Calculated properties

With r²SCAN, we obtain for NbRuAs (Pnma) a zz component of the Nb electric-field-gradient tensor in its principal axis system of -5.93 ×10²¹ V/m², a Nb-site field-gradient asymmetry parameter of 0.36, an absolute value of eQV_zz/h at the niobium nucleus of 45.9 MHz, a highest NQR transition frequency for Nb of 7.57 MHz, a zz component of the Ru electric-field-gradient tensor in its principal axis system of -1.16 ×10²¹ V/m² and a Ru-site field-gradient asymmetry parameter of 0.39. Calculations on C9H15GdO12 (Cc, #9) with r²SCAN+rVV10 yield a zz component of the Gd electric-field-gradient tensor in its principal axis system of 5.38 ×10²¹ V/m², a Gd-site field-gradient asymmetry parameter of 0.33, an absolute value of eQV_zz/h at the gadolinium nucleus of 165 MHz and a highest NQR transition frequency for Gd of 84.1 MHz. With r²SCAN+rVV10, we obtain for InRbCs2Sb2 (Ibam, #72) a zz component of the Sb electric-field-gradient tensor in its principal axis system of -26.3 ×10²¹ V/m², a Sb-site field-gradient asymmetry parameter of 0.17, an absolute value of eQV_zz/h at the antimony nucleus of 346 MHz and a highest NQR transition frequency for Sb of 103 MHz. Calculations on SrY2O4 (Pnma) with r²SCAN yield a zz component of the Sr electric-field-gradient tensor in its principal axis system of 2.09 ×10²¹ V/m², a Sr-site field-gradient asymmetry parameter of 0.84, an absolute value of eQV_zz/h at the strontium nucleus of 15.4 MHz and a highest NQR transition frequency for Sr of 2.41 MHz. With r²SCAN+rVV10, we obtain for PaCuFrS3 (Cmcm, #63) a zz component of the Fr electric-field-gradient tensor in its principal axis system of 17.4 ×10²¹ V/m², a Fr-site field-gradient asymmetry parameter of 0.84, a zz component of the Cu electric-field-gradient tensor in its principal axis system of 0.64 ×10²¹ V/m², a Cu-site field-gradient asymmetry parameter of 0.79, an absolute value of eQV_zz/h at the copper nucleus of 3.40 MHz and a highest NQR transition frequency for Cu of 1.87 MHz. With r²SCAN, we obtain for Rb2AgBF6 (P1, #1) a zz component of the Ag electric-field-gradient tensor in its principal axis system of -17.2 ×10²¹ V/m², an Ag-site field-gradient asymmetry parameter of 0.08, a zz component of the B electric-field-gradient tensor in its principal axis system of 0.118 ×10²¹ V/m², a B-site field-gradient asymmetry parameter of 0.31, an absolute value of eQV_zz/h at the boron nucleus of 0.116 MHz and a highest NQR transition frequency for B of 0.059 MHz. Calculations on AlIn2SbSe6 (C2/c, #15) with r²SCAN+rVV10 yield a zz component of the In electric-field-gradient tensor in its principal axis system of -12.6 ×10²¹ V/m², an In-site field-gradient asymmetry parameter of 0.28, an absolute value of eQV_zz/h at the indium nucleus of 236 MHz, a highest NQR transition frequency for In of 39.1 MHz, a zz component of the Al electric-field-gradient tensor in its principal axis system of -2.10 ×10²¹ V/m² and an Al-site field-gradient asymmetry parameter of 0.09. Calculations on Sn3Ir2Hf3 (P-62m, #189) with r²SCAN yield a zz component of the Sn electric-field-gradient tensor in its principal axis system of -10.8 ×10²¹ V/m² and a Sn-site field-gradient asymmetry parameter of 0.01.